Computed values

HSEsol run on BiMgZnVO6 (space group Ama2, no. 40) finished: total spin moment = 0.00 μB per formula unit
Hartree-Fock run on ScVB2O6 (space group R-3, no. 148) finished: total spin moment = 2.0 μB per formula unit
r2SCAN meta-GGA run on Ag2BiCuAl4O12 (space group Immm) finished: total spin moment = 0.00 μB per formula unit
HSEsol run on AgMg26Se26I (space group F-43m, no. 216) finished: total spin moment = 0.00 μB per formula unit
r2SCAN meta-GGA run on Y3Os (space group Pnma, no. 62) finished: total spin moment = 0.00 μB per formula unit
r2SCAN meta-GGA run on Tb11Ni4Zn9 (space group Cmmm, no. 65) (remark: 4f moments left out) finished: total spin moment = 0.00 μB per formula unit
r2SCAN meta-GGA run on NaSr3IrO6 (space group R-3c, no. 167) (remark: the magnetic order is undecided) finished: total spin moment = 2.00 μB per formula unit
r2SCAN meta-GGA run on La2CuN2F2 (space group I4/mmm, no. 139) finished: total spin moment = 0.00 μB per formula unit
MS2 run on WAl4 (space group Cm, no. 8) finished: total spin moment = 0.00 μB per formula unit
BEEF-vdW run on CoNbO4 (space group C2/m) finished: total spin moment = 0.00 μB per formula unit
r2SCAN+rVV10 run on MnTe2 (manganese ditelluride) (space group Pnnm, no. 58) finished: total spin moment = 0.00 μB per formula unit
r2SCANh run on TaAl15C8 (space group P3m1, no. 156) finished: total spin moment = 0.00 μB per formula unit
r2SCAN+rVV10 run on Ni3P2S8 (space group P-3m1, no. 164) finished: total spin moment = 0.00 μB per formula unit
DFT (PBEsol) run on MnAu2Ag6 (space group P-1, no. 2) (remark: another spin order may be lower) finished: total spin moment = 4.21 μB per formula unit
DFT (PBEsol) run on EuPd2Sn2 (space group P4/nmm, no. 129) (remark: other calculations of this phase find no net moment) finished: total spin moment = 6.88 μB per formula unit
DFT (PBE) run on CsNi2Cu2Se2 (space group Cmmm, no. 65) finished: total spin moment = 0.00 μB per formula unit